Computed values

crystal & functional & remark & Schottky barrier height for electrons [eV] & Schottky barrier height for holes [eV] \\
\hline
Ta$_{5}$B$_{6}$ in contact with SiGe (110) & r2SCAN with HSE06 band edges & this method failed its lab check & 0.65 & 0.38 \\